Calculated properties

- enargite Cu3AsS4: r²SCAN density 4.52 g/cm³, energy above competing phases 24 meV/atom, cohesive energy 3.58 eV/atom [observed: density = 4.45 g/cm³ (enargite, specific gravity)]
- amorphous Hf94Ti6 oxide: r²SCAN+rVV10 (remark: a learned potential made the glass) density 9.08 g/cm³
- BaSr2FeSn2O9 [P-3m1]: r²SCAN density 6.398 g/cm³, mean distance to the nearest neighbour 2.137 Å, lattice constant a 5.676 Å, lattice constant c 6.975 Å, mean distance from Sr to its 12 nearest neighbours 2.830 Å, mean distance from Ba to its 12 nearest neighbours 2.866 Å
- AlN [F-43m], +1.5% biaxial strain in the (001) plane: r²SCAN density 3.226 g/cm³, mean distance to the nearest neighbour 1.900 Å, shortest distance from Al to its first shell of neighbours 1.900 Å, longest distance from Al to its first shell of neighbours 1.900 Å, strain normal to the (001) plane -1.642 % [observed: unstrained AlN (point group 6mm, P63mc): density = 3.26 g/cm³]